First-principles data

When tetragonal PdAg₄Zn₄ (space group I4/mmm, no. 139) is calculated with optB86b-vdW, the volume of the unit cell is 279.8 Å³ and the number of formula units Z is 2.
When CaNiGe2 (space group Cmcm) is calculated with r²SCAN, the volume of the unit cell is 291.4 Å³, the number of formula units Z is 4 and the volume per atom is 18.21 Å³.
We ran vdW-DF-cx on rhombohedral MgGa₂ (space group R32, no. 155) and found that its volume of the unit cell (hexagonal axes) is 334.7 Å³ and its number of formula units Z is 6.
When W3Ag (space group P2/m) is calculated with EAM (force field), the volume of the unit cell (4 atoms) is 66.92 Å³.
When TlSr4Hf12TaO32 (space group P-1) is calculated with HSE06, the volume of the unit cell (Z = 1) is 629.0 Å³.
When L12 ScPt₃ is calculated with PBE, the volume of the unit cell (4 atoms) is 64.20 Å³.
When chalcopyrite silver indium sulfide (space group I4̄2d, no. 122) is calculated with PBEsol, the volume of the unit cell is 381.6 Å³ and the number of formula units Z is 4.
We ran EAM (force field) on tetragonal TiTa₂Mo (space group P4₂/mmc, no. 131) and found that its volume of the unit cell is 276.3 Å³ and its number of atoms in the cell is 16.
When cubic ErPt₂ (space group Fd3̄m, no. 227) is calculated with PBE0, the volume of the unit cell is 437.5 Å³ and the number of formula units Z is 8.
When rhombohedral BaTa₃O₆ (space group R3m, no. 160) is calculated with r²SCAN, the volume of the unit cell (hexagonal axes) is 373.1 Å³ and the number of atoms in the cell is 30.
When rhombohedral PtNi₂Sn₄ (space group R3̄m, no. 166) is calculated with PBEsol, the volume of the unit cell (hexagonal axes) is 396.0 Å³, the number of formula units Z is 3 and the volume per atom is 18.86 Å³.
We ran PBE on hexagonal YGaAl (space group P6̄m2, no. 187) and found that its volume of the unit cell (Z = 1) is 62.10 Å³ and its volume per atom is 20.70 Å³.
When Ta2MoO6 (space group C2/m) is calculated with r²SCAN, the volume of the unit cell (Z = 4) is 422.3 Å³.
When SrLiO2 (space group P4/mmm) is calculated with r²SCAN+D3(BJ)-ATM, the volume of the unit cell (4 atoms) is 52.34 Å³ and the volume per atom is 13.08 Å³.
We ran r²SCAN+rVV10 on monoclinic PtGa₁₅Ge₄Sb₈Te₄ (space group Cm, no. 8) and found that its volume of the unit cell (Z = 2) is 1736 Å³.
When hexagonal diamond silicon (space group P6₃/mmc, no. 194) is calculated with CHGNet 0.3.0 (machine-learned potential), the volume of the unit cell (4 atoms) is 81.29 Å³.